Computed values

[PBE] IrU5Te3 (No. 193): cell volume = 440.8 Å³, number of atoms in the cell = 18
[LDA] Ag5AuInSn (I212121): cell volume = 561.7 Å³, number of formula units Z = 4
[rigid-ion Morse (force field)] α-quartz SiO2 (P3121): cell volume = 114.1 Å³, number of formula units Z = 3, volume per atom = 12.68 Å³
[MS-PBEl] GaNb2 (No. 139): cell volume (6 atoms) = 102.1 Å³
[PBEsol] Cu2BaTe2 (No. 62): cell volume (Z = 4) = 495.6 Å³
[PET-OMAD-S (machine-learned potential)] Y4SeS3 (No. 65): cell volume = 335.4 Å³, number of formula units Z = 2, volume per atom = 20.96 Å³
[r2SCAN] HfAg2F8 (No. 164): cell volume = 164.6 Å³, number of formula units Z = 1
[r2SCAN+U] rutile MoO2 (P42/mnm): cell volume = 69.36 Å³, number of atoms in the cell = 6
[r2SCAN+D3(BJ)+SOC] WLiCs2F6 (No. 225): cell volume (Z = 4) = 631.8 Å³
[r2SCAN+rVV10] MnSeI (No. 59): cell volume = 167.6 Å³, number of formula units Z = 2
[LAK] TiSnPb2O6 (No. 25): cell volume = 136.5 Å³, number of atoms in the cell = 10, volume per atom = 13.65 Å³
[r2SCAN+D4] As8Te3 (No. 166): cell volume (hexagonal axes, Z = 3) = 811.1 Å³, volume per atom = 24.58 Å³
[MS1] RbK2H2F (I4/mmm): cell volume = 278.0 Å³, number of formula units Z = 2, volume per atom = 23.16 Å³
[HSEsol] CdRh5 (No. 123): cell volume (6 atoms) = 84.07 Å³
[r2SCAN+U] delta-V2AgO5: cell volume (32 atoms) = 377.9 Å³
[HSE06+D3] InCa2RbCl6 (No. 11): cell volume = 554.4 Å³, number of formula units Z = 2